cubic rubidium tetrahydroborate (F$\bar{4}$3m) / r2SCAN+rVV10 / density: 2.06 g/cm^3 / crystal binding energy relative to isolated atoms: 3.20 eV atom⁻¹ [measured: RbBH4 (fcc, Fm-3m): density = 1.919 g/cm³]
PbSnSeTe (R3m) / PBE0@PBE / calculated band gap: 1.0 eV
CaLi$_{3}$N$_{3}$V (R$\bar{3}$) / r2SCAN+rVV10 / density: 2.86 g/cm^3 / decomposition energy (negative if stable): 18 meV/atom / crystal binding energy relative to isolated atoms: 4.37 eV atom⁻¹
C$_{4}$Ta$_{3}$Ti (P4/mmm) / r2SCAN meta-GGA / near-Fermi-level density of states (DOS, window half-width ≈ 0.2 eV): 0.315 states/eV per atom
AgCoF$_{3}$ (R$\bar{3}$c), start: HSE06 / spin-polarised G0W0 from HSE06 (with PBE+U's spin-orbit coupling added) / fundamental gap from one-shot GW on top of HSE06 including spin–orbit effects: 4.56 eV / conduction-band-edge exchange splitting ΔE$_{ex}$ (G₀W₀/HSE06 + SOC): 0.00 eV / separation between the CBM and the lowest empty d state in spin-orbit-corrected one-shot GW starting from HSE06: 3.01 eV
CuPt-type AgPt / MACE-MPA-0 (machine-learned potential) / minimum optical phonon frequency ω$_{min}$ at the Γ point (imaginary modes negative): 66.89 1/cm
CdO$_{6}$Sb$_{2}$ (P$\bar{3}$1m) / a calculation of effective masses (r2SCAN on HSE06's structure, without spin-orbit coupling) / effective hole mass m$_{h}$* along the direction of smallest mass: 2.01 m₀ / hole effective mass in the heaviest direction: 13.94 m₀ / splitting between the top two valence bands at the VBM: 0.31 eV / smallest r²SCAN direct gap between the first and second conduction bands near the band edge: 4.17 eV / minimum energy spacing between the highest and second-highest valence bands near the band edge: 0.03 eV
BLiSe$_{2}$ (R3m) / DFT (PBEsol) / minimum optical phonon frequency ω$_{min}$ at the Γ point (imaginary modes negative): 69.84 1/cm